DFT results

Calculations on the rhombohedral IrF$_{3}$(01$\bar{1}$2)/hexagonal ZnO(10$\bar{1}$0) interface with r2SCAN+rVV10 with HSE06 band edges yield a valence band offset (IrF$_{3}$ relative to ZnO) of 0.820 eV and a conduction band offset (IrF$_{3}$ relative to ZnO) of 1.53 eV.
Calculations on C$_{15}$H$_{15}$Hf in P6$_{3}$/m, hexagonal with r2SCAN+rVV10 yield a m(Hf) of 0.34 Bohr magnetons.
Calculations on electrons in CuC2N3 in Cmcm with HSE06 + spin-orbit coupling yield a maximum S²σ/τ at 300 K of 7.2 ×10¹⁰ W/(m K² s), a maximum S²σ/τ at 600 K of 22 ×10¹⁰ W/(m K² s) and a maximum S²σ/τ at 900 K of 43 ×10¹⁰ W/(m K² s).
With DFT-r2SCAN, we obtain for TaPd12Sn3 in Im-3m a ρ of 11.90 g/cm³, a formation energy with respect to competing phases of 9 meV/atom, a cohesive energy E$_{c}$ of 4.66 eV/atom and a D(E$_{F}$) of 0.25 per eV per atom.
With r2SCAN+rVV10, we obtain for a cubic LiCl(100)/pyrochlore Gd$_{2}$Ti$_{2}$O$_{7}$(100) junction a work of separation of 0.673 J/m², a shortest interatomic distance across the interface of 1.89 Å and an interfacial dipole of -0.184 eV.
Calculations on amorphous Hf$_{0.62}$Si$_{0.38}$O$_{0.979}$N$_{0.68}$ with r2SCAN+rVV10 (remark: a learned potential made the glass) yield a dielectric constant (electronic part) of 4.63 and a static dielectric constant of 17.5.
With DFT-HSE06, we obtain for CuP3O9 in Cc a calculated energy band gap of 2.4 eV.
With r2SCAN+rVV10, we obtain for a bcc Li(100)/cubic AlP(100) junction (remark: this method failed a lab check: work of separation) a work of separation of 2.03 J/m².
With DFT-r2SCAN, we obtain for CuPt-ordered GaInP$_{2}$ (300 K) a lattice contribution to the thermal conductivity parallel to a of 46 W/(m K), a lattice thermal conductivity κ$_{l}$ in the b direction of 46 W/(m K) and a c-axis lattice thermal conductivity of 42 W/(m K).
With DFT-r2SCAN, we obtain for InCu$_{4}$P$_{10}$ in R3m, rhombohedral a calculated energy band gap of 0.0 eV.
With DFT-r2SCAN, we obtain for Ta4Rh3Pd9 in P-6m2 a ΔE$_{f}$ of -0.5 eV/atom.
Calculations on MoSSe on PtS2 with r2SCAN+rVV10 yield an interlayer binding energy per unit area of 16.2 meV Å⁻², an interlayer distance d of 3.46 Å and an interfacial dipole of -0.0940 eV.
Calculations on AlCu$_{4}$Sc in F$\bar{4}$3m, cubic with OFR2 yield a calculated energy band gap of 0.0 eV.
With DFT-r2SCAN, we obtain for ZrMgY$_{2}$N in P4/mmm, tetragonal an atomic volume of 21 Å³ per atom.
Calculations on Cu$_{2}$BaO$_{4}$ in Cmmm, orthorhombic with r2SCAN+rVV10 with independent particles and HSE06's gap, at 589 nm yield a birefringence at 589 nm (if below the direct band gap) of 0.773 and a real part of the refractive index at 589 nm (provided the direct gap exceeds the photon energy) of 2.19.
With r2SCAN+U shifted to the HSE06 gap, we obtain for MnLi$_{4}$OF$_{5}$ in C2/m, monoclinic a long-wavelength refractive index of 1.56, an ε$_{∞}$ of 2.42, a real refractive index (589 nm) of 1.58, a zero-frequency electronic birefringence Δn(0) of 0.259, a birefringence at a wavelength of 589 nm of 0.291 and an Abbe number of 35.